DFT results

Crystal  Space group  System  Theory  Remark  Result
Au$_{2}$Cu$_{2}$Hf  #166  -  r2SCAN meta-GGA  -  Fermi-level DOS projected onto Hf 5d orbitals (per eV per Hf atom) 1.12; Fermi-level DOS projected onto Cu 3d orbitals (per eV per Cu atom) 0.086; Fermi-level DOS projected onto Au 5d orbitals (per eV per Au atom) 0.11
perovskite OsNaO$_{3}$  -  -  MS2  -  elastic constant C$_{33}$ 268 GPa; elastic constant C$_{44}$ 69.7 GPa; elastic constant C$_{66}$ 76.1 GPa
RuSr$_{2}$BaO$_{5}$  #71  -  r2SCAN meta-GGA  -  C11 271 GPa; C12 49.0 GPa; C13 65.9 GPa; C22 203 GPa; C23 66.6 GPa; C33 234 GPa
Y2Hf2N3  C2/m  -  DFT (PBEsol)  -  net magnetization 0.0 μ_B/atom
In$_{3}$ZnBa$_{2}$  #8  -  PET-MAD-S 1.6 (machine-learned potential)  without LO-TO splitting  highest optical phonon frequency at Γ 136 1/cm
YF$_{3}$  #185  -  r2SCAN meta-GGA  -  r2SCAN band gap without spin-orbit coupling 8.52 eV
InY$_{2}$Rb$_{3}$S$_{6}$  #12  -  r2SCAN+rVV10  -  hole effective mass along a 1.3 m₀; effective mass of holes in the b direction 1.3 m₀; m$_{h}$* (⊥ ab plane) 5.2 m₀
InMoTaC  #164  -  DFT (PBEsol)  -  softest optical mode frequency at q = 0 (negative if unstable) 60.79 1/cm; basal-plane resistivity due to electron-phonon scattering at 300 K 25.85 μΩ-cm; c-axis resistivity due to electron-phonon scattering at 300 K 194.9 μΩ-cm; electron-phonon coupling strength λ 0.610; conduction-electron mean free path at 300 K 4.118 nm
1H-AlCaSi  -  -  r2SCAN meta-GGA  without LO-TO splitting  highest optical phonon frequency at Γ 457 1/cm
Cr$_{5}$CsSe$_{8}$  #12  -  r2SCAN meta-GGA  -  electron effective mass m* 1.40 m₀
PbTi2O6  C2/m  (010) surface, ending in PbTi2O6 over PbTi2O6, from the bulk band edges  HSE06 hybrid DFT  -  E$_{vac}$ − E$_{CBM}$ 5.6 eV
C$_{2}$H$_{4}$CdN$_{8}$O$_{2}$  #2  $\mathrm{V_{O}}$ center, atomic position 2i: 0.15, 0.42, 0.7  HSE06 hybrid DFT  -  ε(0/2+) − E$_{v}$ 1.82 eV; E$_{c}$ − ε(0/2+) 3.03 eV